Simulation summary

With rVV10, we obtain for monoclinic C₃Cl₃BrN₂S₃ in P2₁/m a conventional cell volume of 500.4 Å³ and a number of atoms in the cell of 24.